| formula | space group | theory | remark | result |
|---|---|---|---|---|
| Na8Tl7Ni8SbF48 | P3 | HSE06 hybrid DFT | - | cell volume V (Z = 1) 1030 Å³ |
| L10 NiPd | - | r2SCAN meta-GGA | doubtful | cell volume V (2 atoms) 25.87 Å³; volume per atom 12.93 Å³ |
| LaRhAl5 | P4/mmm | DFT (PBEsol) | - | cell volume V 132.9 Å³; number of formula units Z 1 |
| Zr2MoAg | P4/mmm | DFT (PBEsol) | - | cell volume V 74.98 Å³; number of formula units Z 1 |
| LuScNi2 | Fm-3m | r2SCAN meta-GGA | - | cell volume V 265.1 Å³; number of formula units Z 4 |
| Pb2NiMoO6 | Fm-3m | DFT (PBEsol) | - | cell volume V 485.4 Å³; number of formula units Z 4; volume per atom 12.14 Å³ |
| Ti4ZnPbC2 | P-6m2 | MACE-MPA-0 (machine-learned potential) | - | cell volume V 118.3 Å³; number of formula units Z 1; volume per atom 14.78 Å³ |
| CaCu2GaGe | I4mm | r2SCAN meta-GGA | - | cell volume V (10 atoms) 174.0 Å³ |